Simulation summary

With PET-OMat-S (machine-learned potential), we obtain for Se (No. 221) a unit-cell volume (1 atom) of 22.80 Å³ and a volume per atom of 22.80 Å³.

Calculations on KCaBr3 (Cmcm) with r2SCAN yield a unit-cell volume of 647.3 Å³ and a number of atoms in the cell of 20.

Calculations on B4 MgS with optB86b-vdW yield a unit cell volume of 90.75 Å³ and a number of formula units Z of 2.

With PBEsol, we obtain for Y3AsS2 (No. 164) a unit-cell volume of 128.9 Å³ and a number of formula units Z of 1.

Calculations on BaSrPt2O6 (P31m) with r2SCAN yield a volume of the conventional unit cell of 444.6 Å³ and a number of formula units Z of 3.

Calculations on Hf2CN (No. 58) with PET-MAD-S 1.6 (machine-learned potential) yield a cell volume V of 96.37 Å³ and a number of atoms in the cell of 8.

Calculations on ScInN2 (No. 156) with PET-OMAD-S (machine-learned potential) yield a unit cell volume of 59.07 Å³, a number of formula units Z of 1 and a volume per atom of 14.77 Å³.

With r2SCAN, we obtain for Nb3Ti4ZrN8 (No. 160) a conventional cell volume (hexagonal axes) of 492.8 Å³ and a number of atoms in the cell of 48.

Calculations on Al2Si2O7 (No. 15) with rigid-ion Morse (force field) yield a cell volume V of 452.4 Å³ and a number of formula units Z of 4.

Calculations on Pt3Y2Si (No. 7) with r2SCAN yield a volume of the unit cell of 230.8 Å³ and a number of atoms in the cell of 12.

With PBEsol, we obtain for ZnPtF6 (No. 148) a volume of the unit cell (hexagonal axes, 24 atoms) of 297.8 Å³ and a volume per atom of 12.41 Å³.

Calculations on W3VCN3 (No. 25) with HSE06 yield a volume of the conventional unit cell of 77.56 Å³, a number of atoms in the cell of 8 and a volume per atom of 9.695 Å³.

Calculations on CsN3 (No. 166) with TPSS yield a volume of the conventional unit cell (hexagonal axes) of 347.9 Å³ and a number of atoms in the cell of 12.

Calculations on PdBaF5 (No. 15) with r2SCAN yield a unit-cell volume (Z = 4) of 412.4 Å³ and a volume per atom of 14.73 Å³.

With PET-OMat-S (machine-learned potential), we obtain for Pb5SrTe6 (No. 12) a cell volume (24 atoms) of 863.0 Å³.

Calculations on LiAgO (F-43m) with MACE-MPA-0+D3(BJ) (machine-learned potential) yield a unit cell volume of 155.3 Å³ and a number of atoms in the cell of 12.